Computed values

We ran HSE06 hybrid DFT on orthorhombic Ga2TiO5 in Cmcm, no. 63 and found that its volume of the unit cell (32 atoms) is 353.9 Å³.